Formula  Method  Remark  Result
WTeSe on PtSe2  r²SCAN+rVV10 with HSE06 band edges  this method failed a lab check: barrier for holes  valence band offset ΔE<sub>v</sub> (positive if lower in WTeSe) -0.412 eV
2D heterostructure Bi<sub>2</sub>Te<sub>2</sub>Se/PtSSe  r²SCAN+rVV10 with HSE06 band edges  this method failed a lab check: barrier for holes  valence band offset ΔE<sub>v</sub> (positive if lower in Bi<sub>2</sub>Te<sub>2</sub>Se) -0.307 eV